DFT results

BaNb₂O₆ (barium metaniobate) [C2/m, No. 12], (010) slab, 7.8 Å thick film | LDA | surface ionization potential 6.41 eV
antifluorite potassium hexachloroplatinate, (111) slab, top layer KCl₃, then Pt, from the bulk band edges | HSE06 | surface ionization potential 7.71 eV
chalcopyrite cadmium germanium phosphide, (101) slab, top layer half a layer of P, then Cd, from the bulk band edges | HSE06 | surface ionization potential 5.04 eV
Ag₃CuO₂ [R-3m, No. 166], (02-21) slab, top layer O, then Ag₃Cu, from the bulk band edges | r²SCAN | surface ionization potential 5.23 eV